DFT results

Task: estimate the DFT (PBE) result for tetragonal thorium diantimonide [P4/nmm, tetragonal].
Answer: cell volume V 178.9 Å³ and number of atoms in the cell 6

Q: What does r2SCAN+rVV10 give for hexagonal NbTi8 [P6/mmm, hexagonal]?
A: The cell volume V (Z = 1) is 154.9 Å³.

Q: What does r2SCAN meta-GGA give for rhombohedral ordered GaP0.6Sb0.4 [R3m, rhombohedral]?
A: The cell volume V (hexagonal axes, 30 atoms) is 705.9 Å³.

Q: What does r2SCAN meta-GGA give for AlGa7As4Sb4 [Pm]?
A: The cell volume V is 412.9 Å³, the number of formula units Z is 1 and the volume per atom is 25.80 Å³.

Task: estimate the r2SCAN meta-GGA result for monoclinic Cl3HgIPb2 [Cm, monoclinic].
Answer: cell volume V 529.8 Å³, number of formula units Z 2 and volume per atom 37.84 Å³

Q: What does MACE-MPA-0 (machine-learned potential) give for tetragonal CuHg3 [I4/mmm, tetragonal]?
A: The cell volume V is 165.5 Å³ and the number of formula units Z is 2.

Task: estimate the r2SCAN meta-GGA result for Er2ReC2 [Pnma].
Answer: cell volume V 319.8 Å³ and number of formula units Z 4

Task: estimate the PET-OMat-S (machine-learned potential) result for Ag [Fm-3m].
Answer: cell volume V 71.45 Å³ and number of atoms in the cell 4